{"compound": "LuSeI", "space_group": "Pmmn", "method": "vdW-DF3-opt2", "unit-cell volume [Å³]": 197.3, "number of formula units Z": 2, "volume per atom [Å³]": 32.88}
{"compound": "Sr4ZnAu", "space_group": "P4/mmm", "method": "vdW-DF3-opt1", "conventional cell volume [Å³]": 217.6, "number of atoms in the cell": 6}
{"compound": "monoclinic LaY2CuO6", "space_group": "Pm", "method": "MS-PBEl", "cell volume (Z = 1) [Å³]": 137.1, "volume per atom [Å³]": 13.71}
{"compound": "Rb2LiAlF6", "space_group": "R-3m", "method": "DFT-r2SCAN", "unit cell volume (hexagonal axes) [Å³]": 808.8, "number of formula units Z": 6, "volume per atom [Å³]": 13.48}
{"compound": "Ir5Si3", "space_group": "R-3m", "method": "MS2", "unit-cell volume (hexagonal axes, 24 atoms) [Å³]": 339.6, "volume per atom [Å³]": 14.15}
{"compound": "trigonal Ga4P3Sb", "space_group": "P3m1", "method": "rMS-RPBEl", "unit cell volume [Å³]": 182.2, "number of formula units Z": 1}
{"compound": "tetragonal Ti3Mo3Hg", "space_group": "P4/nmm", "method": "DFT-r2SCAN", "volume of the unit cell (14 atoms) [Å³]": 231.6}
{"compound": "hexagonal HfTi2AlC2", "space_group": "P63/mmc", "method": "DFT-r2SCAN", "cell volume [Å³]": 163.3, "number of atoms in the cell": 12, "volume per atom [Å³]": 13.61}
{"compound": "tetragonal NbCoAl5", "space_group": "P4/mmm", "method": "DFT-r2SCAN", "cell volume V (Z = 1) [Å³]": 106.0}
{"compound": "La3Al2", "space_group": "Immm", "method": "DFT-PBEsol", "conventional cell volume (10 atoms) [Å³]": 278.2}
{"compound": "trigonal ReTiS2Se2", "space_group": "P3m1", "method": "rev-vdW-DF2", "unit-cell volume [Å³]": 117.4, "number of atoms in the cell": 6}
{"compound": "orthorhombic Mn2Ni3Ga", "space_group": "Immm", "method": "DFT-r2SCAN", "cell volume (24 atoms) [Å³]": 292.1}
{"compound": "cubic Au2AgAl", "space_group": "Fm-3m", "method": "DFT-r2SCAN", "unit-cell volume [Å³]": 267.2, "number of atoms in the cell": 16}
{"compound": "rhombohedral boron subarsenide", "space_group": "R-3m", "method": "DFT-PBEsol", "cell volume V (hexagonal axes) [Å³]": 385.7, "number of atoms in the cell": 42}
{"compound": "bowieite (dirhodium trisulfide)", "method": "DFT-r2SCAN", "cell volume V (Z = 4) [Å³]": 316.2, "volume per atom [Å³]": 15.81}
{"compound": "monoclinic Rb2HfBr4I2", "space_group": "C2/m", "method": "DFT-r2SCAN", "conventional cell volume [Å³]": 687.0, "number of atoms in the cell": 18}
{"compound": "orthorhombic ScMg2TaO6", "space_group": "Pmm2", "method": "DFT-PBEsol", "conventional cell volume [Å³]": 146.5, "number of atoms in the cell": 10}
{"compound": "rock-salt mercury oxide", "space_group": "Fm-3m", "method": "MACE-MPA-0 (machine-learned potential)", "unit cell volume (Z = 4) [Å³]": 120.2}
{"compound": "InGa2AlAs4", "space_group": "I-42m", "method": "WC", "unit-cell volume [Å³]": 386.7, "number of formula units Z": 2}
{"compound": "NiAuGa", "space_group": "Cmcm", "method": "DFT-r2SCAN", "unit cell volume [Å³]": 174.6, "number of formula units Z": 4}
{"compound": "orthorhombic Si3CSn2", "space_group": "Imm2", "method": "DFT-PBEsol", "unit cell volume [Å³]": 244.6, "number of formula units Z": 2}
{"compound": "trigonal HfZr2CN2", "space_group": "P-3m1", "method": "PET-MAD-S 1.6 (machine-learned potential)", "volume of the unit cell [Å³]": 74.22, "number of formula units Z": 1, "volume per atom [Å³]": 12.37}
{"compound": "tetragonal Ba2EuCaMg2", "space_group": "I4/mmm", "method": "DFT-HSE06", "remark": "not the ground state", "unit-cell volume (24 atoms) [Å³]": 1059}
{"compound": "RuCuAl", "space_group": "Fmmm", "method": "DFT-HSE06", "unit cell volume (Z = 8) [Å³]": 321.0}
{"compound": "CsLa2AgSe4", "space_group": "Cmcm", "method": "r2SCAN+rVV10", "volume of the unit cell [Å³]": 995.5, "number of atoms in the cell": 32}
{"compound": "monoclinic Au2AgPd5In2", "space_group": "Pm", "method": "SevenNet-l3i5 (machine-learned potential)", "unit cell volume (10 atoms) [Å³]": 175.6}
{"compound": "Fe6ZnGe6", "space_group": "P6/mmm", "method": "DFT-r2SCAN", "cell volume (13 atoms) [Å³]": 180.4}
{"compound": "tetragonal Ni5PdSn2", "space_group": "I4/mmm", "method": "SOGGA11", "unit-cell volume [Å³]": 230.4, "number of formula units Z": 2, "volume per atom [Å³]": 14.40}
{"compound": "trigonal Zr2Te3Se", "space_group": "P-3m1", "method": "r2SCAN+rVV10", "cell volume [Å³]": 358.1, "number of formula units Z": 2}
{"compound": "CdZnSiS4", "space_group": "Imma", "method": "PET-MAD-S 1.6+D3(BJ) (machine-learned potential)", "cell volume [Å³]": 534.8, "number of atoms in the cell": 28, "volume per atom [Å³]": 19.10}
{"compound": "monoclinic AuSnIn2", "space_group": "Pm", "method": "DFT-PBEsol", "unit cell volume (Z = 1) [Å³]": 97.10}
{"compound": "Li5RhO4", "space_group": "C2/m", "method": "MACE-MPA-0 (machine-learned potential)", "unit-cell volume (20 atoms) [Å³]": 209.8, "volume per atom [Å³]": 10.49}